First-principles data

Q: What does PET-OMAD-S (machine-learned potential) give for LiBiSe2 [R-3m]?
A: The V/N is 23 A^3/atom.

Task: estimate the the learned potential PET-MAD, at its own relaxed structure and not DFT's result for Li$_{2}$Mg$_{5}$Pd$_{7}$In$_{6}$ [Pmmm, No. 47].
Answer: equilibrium volume predicted by a machine-learned interatomic potential 17.32 A^3/atom, energy of formation from structural optimisation using only a machine-learning force field -0.550 eV atom⁻¹ and MLIP E$_{hull}$ (MLIP-relaxed structure) 63 meV per atom

Task: estimate the DFT (PBEsol) result for the (010) surface of NbWMo [Fmm2] (11.3 Å film).
Answer: E$_{surf}$ 3.0 J m-2

Task: estimate the DFT (PBEsol) result for Ti2Nb2Cu3 [P6/mmm].
Answer: crystallographic density D$_{x}$ 7.65 g/cm3 and electronic DOS g(E$_{F}$) 1.06 per eV per atom

Q: What does DFT (r2SCAN) give for manganese chromite (MnCr$_{2}$O$_{4}$) [Fd$\bar{3}$m, No. 227]?
A: The formation energy from the elements is -2.4 eV atom⁻¹.

Task: estimate the r²SCAN+rVV10 result for LiTaN$_{2}$ [I4$_{1}$/amd, No. 141] (remark: without LO-TO splitting).
Answer: maximum zone-center phonon frequency (no LO-TO splitting) 632 cm⁻¹

Q: What does DFT (r2SCAN) give for CoFeVO$_{4}$ [Imma, No. 74]?
A: The crystallographic density D$_{x}$ is 5.25 g/cm3, the E$_{compound}$ − E$_{competing}$ phases is -4 meV per atom and the cohesive energy is 5.55 eV atom⁻¹.

In the lab, KNiF3 (Pm-3m) shows an ordered moment of 2.2 μB (perovskite, for Ni).
Task: estimate the DFT (PBE) result for perovskite potassium nickel trifluoride.
Answer: highest spin moment of any atom 1.557 μB

Q: What does DFT (r2SCAN) give for beta-lutetium pyrosilicate?
A: The total (electronic + ionic) dielectric constant is 8.

Task: estimate the a test of r²SCAN+U+rVV10's magnetic order (no splitting calculated) result for γ-cobalt orthosilicate.
Answer: average altermagnetic splitting ⟨ΔE⟩ from HSE06 0.000 eV

Q: What does PBE+D3(BJ) give for BaAlGe [P$\bar{6}$m2, No. 187]?
A: The formation energy from the elements is -0.5 eV atom⁻¹.

Task: estimate the DFT (r2SCAN) result for CaNi3Pd2 [P6/mmm].
Answer: crystallographic density D$_{x}$ 7.79 g/cm3, E$_{compound}$ − E$_{competing}$ phases 150 meV per atom, cohesive energy 4.25 eV atom⁻¹ and electronic DOS g(E$_{F}$) 0.75 per eV per atom